- diamond cubic tin, +2% uniaxial deformation along [111], cell otherwise fixed: PBE lowest optical phonon at the zone centre (negative if imaginary) 175.4 cm⁻¹
- Cd2HgTe3 (I-4m2): Stillinger-Weber (force field) volume 33.9 Å³/atom
- PbZrAs₂O₈ (I4̄, No. 82): r2SCAN net moment 0.00 μB/atom
- ordered Sc₀.₅Al₀.₅N (P4̄m2, No. 115): PET-OMat-S (machine-learned potential) volume 12.6 Å³/atom
- ordered Sn₀.₅Ge₀.₅Te (R3m, No. 160): HSE06 theoretical band gap 0.39 eV
- BaSF (C2/m, No. 12): r2SCAN+rVV10 shear modulus 25 GPa, Young's modulus 64 GPa
- TiWC (I4̄m2, No. 119): PET-OMAD-S (machine-learned potential) lowest optical phonon at the zone centre (negative if imaginary) 115.3 cm⁻¹
- Nb3W3Al2 (R32): PBEsol volume 16.0 Å³/atom
- ZnMgPb₃Te₅ (R3m, No. 160): HSE06 theoretical band gap 1.52 eV
- YTlSe2 (R-3m): HSE06@PBE theoretical band gap 1.67 eV
- ZrHg₃Te₂Br₆ (P2₁/c, No. 14): r2SCAN+rVV10 density 6.21 g/cm³, energy above competing phases -22 meV/atom, cohesive energy 2.76 eV/atom
- TiLi₂GeO₅ (P1̄, No. 2): HSE06 theoretical band gap 4.60 eV